Simulation summary

1. Sc4TiCo5 in P4/mmm: DFT-r2SCAN total magnetic moment per atom 0.17 μB per atom
2. NbFe10Co18Ni4Cu2Ga13 in Pm, #6: DFT-r2SCAN (remark: the magnetic order is undecided) total magnetic moment per atom 0.00 μB per atom
3. W2Mo5Co in Pmmm, #47: HISS total magnetic moment per atom 0.34 μB per atom
4. TiRh2P12 in C2/c: DFT-r2SCAN total magnetic moment per atom 0.03 μB per atom
5. CsLiFeCl4 in P-1: r²SCAN+U+rVV10 total magnetic moment per atom 0.00 μB per atom
6. Rb2CuNiCl6 in P-3m1, #164: TM total magnetic moment per atom 0.30 μB per atom
7. Ti2MnB2 in Immm, #71: DFT-r2SCAN total magnetic moment per atom 0.00 μB per atom
8. Ti3Ni4P4 in Pm, #6: DFT-r2SCAN total magnetic moment per atom 0.00 μB per atom
9. Al3Si in Pm-3m, #221: DFT-r2SCAN total magnetic moment per atom 0.00 μB per atom
10. CuNbO3 in R-3: DFT-r2SCAN total magnetic moment per atom 0.00 μB per atom
11. SrLaCoO4 in Cmcm, #63: r²SCAN+U total magnetic moment per atom 0.00 μB per atom
12. LuPt2Ni in P4/mmm, #123: DFT-PBEsol total magnetic moment per atom 0.10 μB per atom
13. AgPuSe2 in P-421m: r²SCAN+rVV10 total magnetic moment per atom 1.25 μB per atom
14. MnB2I8 in C2/m, #12: r²SCAN+U+rVV10 total magnetic moment per atom 0.00 μB per atom
15. Ta4WGa3C in P6322, #182: DFT-r2SCAN total magnetic moment per atom 0.00 μB per atom
16. Ni4Cu4Zn in I4/mmm, #139: DFT-r2SCAN total magnetic moment per atom 0.00 μB per atom
17. Mg2MoN3 in Cmcm, #63: DFT-r2SCAN total magnetic moment per atom 0.00 μB per atom
18. LaSmYMgO5Cl in P21/c, #14: DFT-r2SCAN (remark: 4f moments left out) total magnetic moment per atom 0.00 μB per atom
19. Mg6CoVO8 in P4/mmm, #123: r²SCAN+U total magnetic moment per atom 0.00 μB per atom
20. magnesium orthogermanate in Fd-3m, #227: DFT-r2SCAN total magnetic moment per atom 0.00 μB per atom
21. Li7Pb2 in P-3m1, #164: DFT-r2SCAN total magnetic moment per atom 0.00 μB per atom
22. La2HBr3 in C2/m, #12: r²SCAN+rVV10 total magnetic moment per atom 0.00 μB per atom
23. Li5US5 in C2/m: DFT-r2SCAN total magnetic moment per atom 0.00 μB per atom
24. Ba2LaRh4Sb3 in P-4m2: DFT-r2SCAN total magnetic moment per atom 0.06 μB per atom